First-principles data

r2SCAN+rVV10 shifted to the HSE06 gap predicts that C₁₂H₁₅NO₅ in P2₁, #4 has an E_onset (direct absorption, α = 1/μm) of 4.11 eV, a computed excess of the optical onset over the energy gap of 0.60 eV, an E_onset (direct absorption, α = 10/μm) of 4.14 eV, a 589 nm absorption coefficient due to k-conserving transitions of 0.00 per μm and a η_max of an ideal 0.5 μm thick solar cell (direct transitions only) of 0.4 %.

DFT (r2SCAN) gives La₂RhAg₂ intermetallic in C2/m, #12 a 4d orbital population per Ag atom (occupied states) of 9.7 and a centroid of the occupied Ag 4d PDOS (E_F = 0) of -5.06 eV.

DFT (r2SCAN) gives glassy Ta–Ni (80 at.% Ta and 20 at.% Ni) (remark: a learned potential made the glass; some cells are partly ordered; this method failed its lab check) a thermal conductivity k at room temperature of 5.37 W/m·K, a thermal conductivity (electronic, 300 K) of 4.83 W/m·K and a κ_L(300 K) of 0.54 W/m·K.

SevenNet-l3i5 (machine-learned potential) predicts that Al₆GaP₄As₃ in R3m, #160 has an E_form of -0.6 eV/atom.

DFT (r2SCAN) predicts that Nb₁₄MoPt intermetallic in P4/mmm, #123 has a maximum ρλ over the transport axes of 7.71 ×10⁻¹⁶ Ω m².

r2SCAN with HSE06 band edges predicts that Al on Hf's site in Ca2Al2Hf2O9 in Pbcn has a zero-phonon line for electron capture in charge state 0 of 5.10 eV, a relaxation energy for electron capture in charge state 0 of 1.27 eV, an average phonon energy ⟨ħω⟩ for electron trapping at a defect of charge 0 of 69 meV, a lower bound on the HR factor for electron capture at charge 0 of 18.6, a classical nonradiative multiphonon (NMP) barrier for electron capture in charge state 0 of 2.87 eV and a luminescence band maximum for radiative capture of an electron by the defect with charge 0 of 3.83 eV.

r2SCAN+rVV10 predicts that La₄AgTe₃ (lanthanum silver telluride) in P2/c, #13 has a minimum Ag–La interatomic distance of 3.16 angstrom and a minimum La–Te interatomic distance of 3.20 angstrom.

r2SCAN+SOC gives electrons in rock salt CsF a Seebeck coefficient S at room temperature and doping concentration 1e+18 cm⁻³ of -438 uV/K, a Seebeck coefficient S at room temperature and doping concentration 1e+19 cm⁻³ of -259 uV/K, a Seebeck coefficient S at room temperature and doping concentration 1e+20 cm⁻³ of -141 uV/K and a Seebeck coefficient S at room temperature and doping concentration 1e+21 cm⁻³ of -44 uV/K.

DFT (r2SCAN) predicts that CdZnSeS in P3m1 has a C11 of 84.7 GPa, a C12 of 45.0 GPa, a C13 of 41.1 GPa, a C33 of 120 GPa, a C44 of 18.3 GPa and a C14 of -0.5 GPa.

r2SCAN+rVV10 predicts that Ba2PtAu3Sb4 in P-4m2 has a zz component of the Ba electric-field-gradient tensor in its principal axis system of -1.16 ×10²¹ V/m², a η_Q(Ba) of 0.49, a magnitude of C_Q(Ba) of 6.61 MHz and a maximum barium nuclear quadrupole resonance (NQR) frequency of 3.43 MHz.

DFT (r2SCAN) gives Ti5ZnAl3 in P63/mcm a minimum Ti–Al interatomic distance of 2.64 angstrom, a NN Ti–Ti separation of 2.71 angstrom and a NN Zn–Zn separation of 2.71 angstrom.

r2SCAN+rVV10 gives the orthorhombic LaYO₃(100)/tetragonal AlInAs₂(112) [zincblende (110)] interface an ideal work of separation (W_sep) of 1.66 J/m², a shortest distance across the interface of 1.76 angstrom and an interfacial dipole shift of -1.22 eV.

DFT (r2SCAN) predicts that Ta4Mo2Ga3C3 in C2/c has a mean atoms-in-molecules (AIM) charge on Ta of 1.42 e, a mean atoms-in-molecules (AIM) charge on Mo of 0.74 e, a mean atoms-in-molecules (AIM) charge on Ga of -0.54 e and a mean atoms-in-molecules (AIM) charge on C of -1.84 e.

DFT (r2SCAN) gives VFe₄AlSi₂ (vanadium iron aluminum silicide) in R3̄m, #166 a dE_g/dP of 3.2 meV/GPa, a computed hydrostatic deformation potential of the gap (dE_g/dlnV) of -0.85 eV, a computed slope of the minimum direct gap vs. ln(V/V_0) of -1.09 eV and an inverse volume compressibility of 262 GPa.

DFT (r2SCAN) gives Zr3ZnO in Pm-3m a density of 6.85 g/cm3, a crystal binding energy relative to isolated atoms of 5.45 eV/atom and a density of states at the Fermi level of 0.881 per eV per atom.

DFT (r2SCAN) predicts that RuNi₂Cu intermetallic in P6̄m2, #187 has an E_form of 0.1 eV/atom.

DFT (r2SCAN) predicts that ScMn₂Ga₄ intermetallic in I4/mmm, #139 has a net magnetization of 0.8 Bohr magnetons per atom.

HSE06+D3(BJ) gives AlPSe₃ in C2/m, #12 a volume of 24 Å³/atom.

DFT (r2SCAN) predicts that Ba₄RhO₆ (barium rhodium oxide) in I4/mmm, #139 has a transport spin polarization P_t of -58 %.

DFT (r2SCAN) predicts that the (211) surface of Lu₂Cu₂Sn intermetallic in P4/mbm, #127 has a surface formation energy of 1.3 J/m².

r2SCAN+SOC predicts that NbPtGa in F-43m (remark: The undoped crystal's own electrons and holes change the coefficient by 10 μV/K or more up to 10¹⁸ per cm³ at 600 K and up to 10¹⁹ at 900 K, and the second set's often at heavier doping and lower temperature too. Those values hang on the gap, and on giving electrons and holes the same relaxation time. HSE06 gives these bands a gap of 0.92 eV) has a S (undoped, τ ∝ 1/DOS, 300 K) of -289 uV/K, a S (undoped, τ ∝ 1/DOS, 600 K) of -316 uV/K and a S (undoped, τ ∝ 1/DOS, 900 K) of -248 uV/K.

DFT (r2SCAN) gives Mg₇In₂Ga₂ intermetallic in C2/m, #12 an average Bader volume of Mg of 10.2 Å3, an average Bader volume of In of 38.1 Å3 and an average Bader volume of Ga of 45.9 Å3.

DFT (r2SCAN) gives Gd₇Sc₈VO₁₆ (gadolinium scandium vanadium oxide) in R3̄m, #166 (remark: the magnetic order is undecided) a largest atom-resolved magnetic moment of 6.87 Bohr magnetons, a magnetization of 0.09 T, an abs((N_↑ − N_↓)/(N_↑ + N_↓)) at E_F of 42 % and a ferromagnetic stabilization energy relative to the lowest competing magnetic order of -12 meV per magnetic atom.

DFT (r2SCAN) gives MoNi₄Pt₃ intermetallic in Immm, #71 a net magnetization of 0.4 Bohr magnetons per atom.

r2SCAN+D3(BJ) predicts that SnPt₂S₄Se₂ in P3m1, #156 has a computed band-gap energy of 0.7 eV.

HSE06+D3 predicts that Xe in P6₃/mmc, #194 (at p = 3 GPa) has a computed band-gap energy of 7.6 eV. When Xe (fcc, Fm-3m) at ambient pressure is measured, the band gap is 9.3 eV.

r2SCAN and PBEsol+U predicts that Ag₂MnSnS₄ (silver manganese tin sulfide) in Pmn2₁, #31 (remark: signs depend on the cell's orientation) has a piezoelectric matrix element e15 (stress-charge form) of 0.14 C m⁻², a piezoelectric matrix element e24 (stress-charge form) of 0.20 C m⁻², a piezoelectric matrix element e31 (stress-charge form) of 0.19 C m⁻², a piezoelectric matrix element e32 (stress-charge form) of 0.20 C m⁻² and a piezoelectric matrix element e33 (stress-charge form) of -0.36 C m⁻².

DFT (r2SCAN) predicts that Cm₂MoN₄ in Fddd, #70 has a minimum Mo–N interatomic distance of 1.86 angstrom and a nearest-neighbour distance d(Cm–N) of 2.39 angstrom.

r2SCAN+SOC gives electrons in MgSiO₃ in Pbcn, #60 a Seebeck coefficient S at T = 600 K and doping concentration 1e+18 cm⁻³ of -479 uV/K, a Seebeck coefficient S at T = 600 K and doping concentration 1e+19 cm⁻³ of -284 uV/K and a Seebeck coefficient S at T = 600 K and doping concentration 1e+20 cm⁻³ of -113 uV/K.

DFT (PBEsol) gives InGeTe in R3̄m, #166 an E_form of -0.2 eV/atom.

DFT (r2SCAN) gives LaAg₄In₂ intermetallic in I4/mmm, #139 a 5d-projected local density of states at the Fermi level per eV per lanthanum atom of 0.84, a 4f-projected local density of states at the Fermi level per eV per lanthanum atom of 0.099, a 4d-projected local density of states at the Fermi level per eV per silver atom of 0.047, a 5s-projected local density of states at the Fermi level per eV per indium atom of 0.036 and a 5p-projected local density of states at the Fermi level per eV per indium atom of 0.39.

r2SCAN+rVV10 gives Na₃Ca₂YbBiSb₂ in Amm2, #38 a volume of 29 Å³/atom.